| compound | space group | system | method | remark | result |
|---|---|---|---|---|---|
| In$_{3}$CoMg$_{2}$ | P6$_{3}$/mmc | - | DFT-r2SCAN | - | magnitude of e²qQ/h at the Co site 52.1 MHz; frequency of the uppermost Co NQR line 11.1 MHz; zz component of the In electric-field-gradient tensor in its principal axis system -12.0 ×10²¹ V/m²; asymmetry parameter η of the In EFG tensor 0.66; magnitude of e²qQ/h at the In site 225 MHz; frequency of the uppermost In NQR line 36.1 MHz |
| CuFr$_{2}$Cl$_{5}$ | I4mm | - | r²SCAN+rVV10 | - | energy above the hull (EAH) 40 meV per atom; crystallographic density D$_{x}$ 4.36 g/cc; formation energy E$_{f}$ calculated with spin–orbit coupling (SOC) -1.477 eV atom⁻¹ |
| MgLa$_{3}$Sr$_{3}$Te$_{8}$ | R-3m | - | r²SCAN+rVV10 | - | volume 36.7 Å³ per atom |
| ordered Hf$_{0.875}$Ti$_{0.125}$O$_{2}$ | P1 | free holes | r²SCAN + spin-orbit coupling | - | 300 K Seebeck coefficient when doped to 1e+18 carriers per cubic centimeter 624 uV/K; 300 K Seebeck coefficient when doped to 1e+19 carriers per cubic centimeter 427 uV/K; 300 K Seebeck coefficient when doped to 1e+20 carriers per cubic centimeter 242 uV/K; 300 K Seebeck coefficient when doped to 1e+21 carriers per cubic centimeter 111 uV/K |
| AuAg$_{3}$La$_{6}$ | P2$_{1}$/m | - | DFT-r2SCAN | - | density of states at the Fermi energy 0.88 per eV per atom |
| Rh$_{2}$Zr$_{6}$Hf | C2/m | - | DFT-r2SCAN | - | elastic stiffness constant C$_{11}$ 190 GPa; elastic stiffness constant C$_{12}$ 94.1 GPa; elastic stiffness constant C$_{13}$ 80.3 GPa; elastic stiffness constant C$_{22}$ 177 GPa; elastic stiffness constant C$_{23}$ 86.7 GPa; elastic stiffness constant C$_{33}$ 170 GPa |
| Bi(0001)/quartz-structured SiO$_{2}$(0001) interface | - | - | r²SCAN+rVV10 | this method failed a lab check: a work of adhesion's change between two substrates | work of separation W$_{sep}$ 0.20 J m⁻²; min(W$_{sep}$, 2γ_metal) 0.20 J m⁻² |
| AuFe$_{2}$Hf$_{3}$ | P4/mmm | - | DFT-r2SCAN | - | resistivity–mean free path product along the worst axis 81.0 ×10⁻¹⁶ Ω m² |
| Cu$_{6}$Pd$_{12}$Se | R-3 | - | DFT-r2SCAN | - | N_4d(E$_{F}$) of Pd in states/(eV·Pd atom) 1.00; N_3d(E$_{F}$) of Cu in states/(eV·Cu atom) 0.26; N_4p(E$_{F}$) of Se in states/(eV·Se atom) 0.57 |
| Cs2VSe2S | C2/m | - | r²SCAN+rVV10 | - | formation energy per atom -1.35 eV atom⁻¹ |
| SrBaPI | R3m | - | r²SCAN+rVV10 | - | in-plane electron effective mass m*$_{ab}$ 0.46 m0; effective mass of electrons along the crystallographic c axis 0.48 m0 |
| CuRbF$_{6}$ | R-3m | - | DFT-PBEsol | without LO-TO splitting | ω$_{max}$(Γ) 633 1/cm |
| Fe$_{2}$SrPN | Cmcm | - | DFT-r2SCAN | - | ⟨V$_{Bader}$⟩(Sr) 15.4 Å3; ⟨V$_{Bader}$⟩(Fe) 11.8 Å3; ⟨V$_{Bader}$⟩(P) 19.9 Å3; ⟨V$_{Bader}$⟩(N) 13.6 Å3 |
| Cu$_{3}$Si (tricopper silicide) | Imm2 | - | DFT-r2SCAN | - | shear elastic modulus 62.8 GPa; Young's modulus 167 GPa; transverse contraction ratio 0.33; crystallographic density D$_{x}$ 7.78 g/cc; bulk modulus 162 GPa; A^U 0.22 |
| Sr6CaZr(BO3)6 | R-3 | - | DFT-r2SCAN | - | in-plane (ab) hole effective mass 12 m0; c-axis hole effective mass 5.5 m0 |
| Ga$_{2}$Au$_{4}$MgY | R-3m | - | DFT-r2SCAN | - | volume 18.7 Å³ per atom |
| CsSbO$_{3}$ | R-3 | - | r²SCAN+rVV10 | - | computed minimum direct band gap with spin-orbit coupling 3.53 eV |
| InCu$_{2}$Ba | P6$_{3}$/mmc | - | DFT-r2SCAN | - | DOS within ~0.2 eV of E$_{F}$ 0.563 states/eV per atom |
| AuAsO$_{4}$ | I-4 | - | DFT-r2SCAN | - | CBM effective mass 3.60 m0 |
| LaFeC | C2/m | - | DFT-r2SCAN | - | volume 17.6 Å³ per atom |
| MoF3 | R-3c | - | GW (G0W0@r²SCAN) | - | computed band gap E$_{g}$ 5.03 eV |
| CrGaAsO$_{6}$ | P4$_{2}$nm | - | r²SCAN + spin-orbit coupling | - | MAE density 0.036 MJ/m³; E$_{MCA}$ 0.019 meV per magnetic atom; μ₀M_spin 0.27 T |
| CaHf2Be3 | R-3m | - | DFT-r2SCAN | - | crystallographic density D$_{x}$ 6.31 g/cc; energy above the convex hull of competing phases 127 meV per atom; energy of cohesion 4.39 eV atom⁻¹; Fermi-level density of states 0.60 per eV per atom |
| SmPmRb$_{2}$Te$_{4}$ | P2/m | - | r²SCAN+rVV10 | - | mean atoms-in-molecules (AIM) charge on Rb 0.78 e; mean atoms-in-molecules (AIM) charge on Pm 1.78 e; mean atoms-in-molecules (AIM) charge on Sm 1.79 e; mean atoms-in-molecules (AIM) charge on Te -1.28 e |